Calculated properties

compound	symmetry	system	method	isomer shift (IS) at the Sn site relative to CaSnO3 or SnO2 [mm/s]	nuclear quadrupole splitting of Sn [mm/s]	Vzz at the Sn nucleus [×10²¹ V/m²]	ηQ(Sn)
SrSnN	P4/nmm	119Sn Mössbauer spectrum	r2SCAN meta-GGA	2.06	1.57	-19.0	0.00
La12Ni5Sn	Immm	Sn-119 Moessbauer spectrometry	r2SCAN meta-GGA	1.83	0.37	-4.21	0.65
Sc2Pt4GaSn	Amm2	Sn-119 Moessbauer spectrometry	r2SCAN meta-GGA	1.60	-1.20	14.4	0.22
Nb4SnB3	P63/mmc	Sn-119 Moessbauer spectrometry	r2SCAN meta-GGA	1.92	2.18	-26.3	0.00
La2SnBi4	I4/mmm	Sn-119 Moessbauer spectrometry	r²SCAN+rVV10	2.60	-1.08	13.0	0.00
ScMgAgSn	Pmmm	Sn-119 Moessbauer spectrometry	r2SCAN meta-GGA	1.90	-1.69	20.0	0.33
YSn2Bi	P4/mmm	119Sn Mössbauer spectrum	r²SCAN+rVV10	2.58	-1.03	12.4	0.00
Zr2Mn2Sn	Cmmm	Sn-119 Moessbauer spectrometry	r2SCAN meta-GGA	1.67	-1.27	15.3	0.13
SnTa4Se8	P63/mmc	Sn-119 Moessbauer spectrometry	r2SCAN meta-GGA	3.83	0.05	-0.64	0.00
SnAtCl	Pnma	Sn-119 Moessbauer spectrometry	r²SCAN+rVV10	3.83	0.67	-7.44	0.72
TiSnAs	P4/nmm	Sn-119 Moessbauer spectrometry	r2SCAN meta-GGA	2.66	1.72	-20.7	0.00
ScRuSn4	I4/mcm	119Sn Mössbauer spectrum	r2SCAN meta-GGA	2.12	0.91	-10.9	0.25
SrRhSn	P4/nmm	Sn-119 Moessbauer spectrometry	r²SCAN+rVV10	1.77	0.21	-2.51	0.00
AgSnSi2Te6	C2/c	Sn-119 Moessbauer spectrometry	r²SCAN+rVV10	3.11	0.21	-2.52	0.21
SnGe2Se3	P3m1	Sn-119 Moessbauer spectrometry	r²SCAN+rVV10	3.52	0.36	-4.34	0.00
BaMg2InSn	P4/nmm	Sn-119 Moessbauer spectrometry	r2SCAN meta-GGA	1.81	-0.15	1.80	0.00
PbSnF6	R-3	Sn-119 Moessbauer spectrometry	r2SCAN meta-GGA	-0.28	0.12	-1.47	0.00
MgSn2O2(PO4)2	Fdd2	Sn-119 Moessbauer spectrometry	r2SCAN meta-GGA	0.04	1.64	-19.7	0.19
NaSn2IBr4	C2/m	Sn-119 Moessbauer spectrometry	r²SCAN+rVV10	4.10	-0.59	7.01	0.36
HfSnMoO6	P42nm	Sn-119 Moessbauer spectrometry	r2SCAN meta-GGA	0.22	-0.46	5.54	0.09
CaAu10Sn	Pmmm	Sn-119 Moessbauer spectrometry	r2SCAN meta-GGA	3.30	-0.67	8.01	0.25
LiInSnF6	P-31c	Sn-119 Moessbauer spectrometry	r2SCAN meta-GGA	4.59	0.15	-1.84	0.00
La3Ir8Sn	R3m	119Sn Mössbauer spectrum	r2SCAN meta-GGA	2.52	0.49	-5.86	0.00
Sc5Ru6Sn	Cmmm	119Sn Mössbauer spectrum	r2SCAN meta-GGA	1.29	0.06	-0.62	0.70
AuSnPSe3	P-1	Sn-119 Moessbauer spectrometry	r²SCAN+rVV10	3.23	0.96	-11.3	0.36
Rb2SnTe3	P-1	Sn-119 Moessbauer spectrometry	r²SCAN+rVV10	1.76	-1.00	10.6	0.91
Ca2Au3Sn	Pmm2	Sn-119 Moessbauer spectrometry	r2SCAN meta-GGA	1.93	-1.63	19.4	0.26
InGaSn4	Immm	Sn-119 Moessbauer spectrometry	r2SCAN meta-GGA	2.59	0.28	-3.40	0.20
Pd6Au5Sn	Immm	Sn-119 Moessbauer spectrometry	r2SCAN meta-GGA	1.60	0.55	-6.53	0.37
LaZn2Sn2	I4/mmm	Sn-119 Moessbauer spectrometry	r2SCAN meta-GGA	2.17	1.41	-17.0	0.00
Ti6PdSn2	P-62m	Sn-119 Moessbauer spectrometry	r2SCAN meta-GGA	1.72	-1.42	17.1	0.04
Sr7Sn(BO3)6	R-3	Sn-119 Moessbauer spectrometry	r2SCAN meta-GGA	0.05	-0.30	3.62	0.00